First-principles data

| formula | space group | theory | result |
|---|---|---|---|
| barium monogermanide | Cmcm, #63 | r2SCAN | elastic constant (C11) 69.7 GPa; elastic constant (C12) 25.3 GPa; elastic constant (C13) 17.9 GPa; elastic constant (C22) 51.0 GPa; elastic constant (C23) 14.2 GPa; elastic constant (C33) 60.4 GPa |
| Ni21Sn2P6 | Fm-3m, #225 | r2SCAN | elastic constant (C11) 286 GPa; elastic constant (C12) 163 GPa; elastic constant (C44) 61.5 GPa |
| Ca3ScAl8 | R3m | r2SCAN | elastic constant (C11) 136 GPa; elastic constant (C12) 34.1 GPa; elastic constant (C13) 34.3 GPa; elastic constant (C33) 135 GPa; elastic constant (C44) 51.8 GPa; elastic constant (C14) 1.7 GPa |
| SrRuF6 | C2, #5 | r2SCAN | elastic constant (C11) 87.1 GPa; elastic constant (C12) 29.9 GPa; elastic constant (C13) 31.1 GPa; elastic constant (C22) 45.9 GPa; elastic constant (C23) 35.5 GPa; elastic constant (C33) 71.1 GPa |
| Ti3PS3 | I4132, #214 | r2SCAN | elastic constant (C11) 208 GPa; elastic constant (C12) 28.8 GPa; elastic constant (C44) 50.3 GPa |
| Ag6V2O5(AsO4)2 | C2/c, #15 | r2SCAN | elastic constant (C46) 1.3 GPa |
| dibarium ferrite | C2/c, #15 | r2SCAN+U | elastic constant (C44) 37.2 GPa; elastic constant (C55) 42.3 GPa; elastic constant (C66) 36.2 GPa; elastic constant (C15) -18.5 GPa; elastic constant (C25) -0.6 GPa; elastic constant (C35) -0.6 GPa |
| Hf4NbN4 | I4/m | r2SCAN | elastic constant (C11) 476 GPa; elastic constant (C12) 177 GPa; elastic constant (C13) 121 GPa; elastic constant (C33) 498 GPa; elastic constant (C44) 132 GPa; elastic constant (C66) 160 GPa |
| Ba8AuSb5 | I-4, #82 | r2SCAN+rVV10 | elastic constant (C16) 0.1 GPa |
| C10H8N2O8 | P21/c, #14 | r2SCAN+rVV10 | elastic constant (C46) -7.6 GPa |
| LaBiAl2O6 | Imm2, #44 | r2SCAN | elastic constant (C44) 150 GPa; elastic constant (C55) 62.3 GPa; elastic constant (C66) 146 GPa |
| monoclinic double perovskite Sr2MnTeO6 | - | r2SCAN+U | elastic constant (C46) 0.2 GPa |
| disodium calcium diphosphate | P-1, #2 | r2SCAN | elastic constant (C24) 12.0 GPa; elastic constant (C25) -0.1 GPa; elastic constant (C26) 8.5 GPa; elastic constant (C34) -5.2 GPa; elastic constant (C35) -2.7 GPa; elastic constant (C36) 2.1 GPa |
| ZrTi2Al3 | Cmmm, #65 | r2SCAN | elastic constant (C11) 177 GPa; elastic constant (C12) 85.0 GPa; elastic constant (C13) 74.3 GPa; elastic constant (C22) 181 GPa; elastic constant (C23) 75.1 GPa; elastic constant (C33) 182 GPa |
| Zn2MnTe3 | Cc, #9 | r2SCAN+rVV10 | elastic constant (C11) 79.2 GPa; elastic constant (C12) 36.8 GPa; elastic constant (C13) 30.8 GPa; elastic constant (C22) 79.3 GPa; elastic constant (C23) 30.7 GPa; elastic constant (C33) 82.1 GPa |
| MoO(SO4) | P-1, #2 | r2SCAN+U | elastic constant (C44) 69.8 GPa; elastic constant (C55) 79.6 GPa; elastic constant (C66) 63.3 GPa; elastic constant (C14) -23.0 GPa; elastic constant (C15) 13.7 GPa; elastic constant (C16) -48.5 GPa |
| Cs2PtH6 | Fm-3m | r2SCAN | elastic constant (C11) 21.0 GPa; elastic constant (C12) 10.5 GPa; elastic constant (C44) 5.6 GPa |
| Sc3Pd2PtIn3 | P-62m, #189 | r2SCAN | elastic constant (C11) 167 GPa; elastic constant (C12) 103 GPa; elastic constant (C13) 92.9 GPa; elastic constant (C33) 109 GPa; elastic constant (C44) 42.3 GPa |
| Ta2Fe3Co | R-3m, #166 | r2SCAN | elastic constant (C11) 337 GPa; elastic constant (C12) 149 GPa; elastic constant (C13) 124 GPa; elastic constant (C33) 370 GPa; elastic constant (C44) 63.7 GPa; elastic constant (C14) 11.6 GPa |
| Cu2ZrTe2S | C2/m | r2SCAN | elastic constant (C46) 2.0 GPa |
| Mg4Zn | I4/m | r2SCAN | elastic constant (C16) 15.9 GPa |
| KFe2(HSeO3)(SeO3)3 | P2 | r2SCAN+U | elastic constant (C11) 67.6 GPa; elastic constant (C12) 31.4 GPa; elastic constant (C13) 18.3 GPa; elastic constant (C22) 108 GPa; elastic constant (C23) 21.7 GPa; elastic constant (C33) 91.4 GPa |
| C10H12N2O4Zn | P2/c | r2SCAN+rVV10 | elastic constant (C46) -4.9 GPa |
| VCo4Ge2 | R-3m, #166 | r2SCAN | elastic constant (C11) 293 GPa; elastic constant (C12) 114 GPa; elastic constant (C13) 102 GPa; elastic constant (C33) 275 GPa; elastic constant (C44) 52.3 GPa; elastic constant (C14) -12.7 GPa |
| V3Co5 | Cmmm | r2SCAN | elastic constant (C44) 75.8 GPa; elastic constant (C55) 116 GPa; elastic constant (C66) 137 GPa |
| Na4OBr2 | I4/mmm, #139 | r2SCAN | elastic constant (C11) 58.8 GPa; elastic constant (C12) 12.1 GPa; elastic constant (C13) 14.8 GPa; elastic constant (C33) 55.1 GPa; elastic constant (C44) 13.2 GPa; elastic constant (C66) 17.2 GPa |
| NaBa4B3N6 | Im-3m, #229 | r2SCAN | elastic constant (C11) 116 GPa; elastic constant (C12) 43.6 GPa; elastic constant (C44) 29.2 GPa |
| Ti3Zn2Ga | Cmmm, #65 | r2SCAN | elastic constant (C44) 111 GPa; elastic constant (C55) 111 GPa; elastic constant (C66) 79.9 GPa |
| half-Heusler yttrium platinum bismuth | - | r2SCAN+rVV10 | elastic constant (C11) 165 GPa; elastic constant (C12) 69.6 GPa; elastic constant (C44) 48.2 GPa |
| Na3MgMn2O6 | P1, #1 | r2SCAN+U | elastic constant (C44) 61.5 GPa; elastic constant (C55) 63.2 GPa; elastic constant (C66) 93.0 GPa; elastic constant (C14) 4.4 GPa; elastic constant (C15) -9.2 GPa; elastic constant (C16) 20.3 GPa |
| Ba2Gd(BO3)2Cl | P21/m, #11 | r2SCAN | elastic constant (C46) -17.5 GPa |
| Bi4MgO9 | P2/c, #13 | r2SCAN | elastic constant (C11) 122 GPa; elastic constant (C12) 65.1 GPa; elastic constant (C13) 91.1 GPa; elastic constant (C22) 154 GPa; elastic constant (C23) 62.4 GPa; elastic constant (C33) 134 GPa |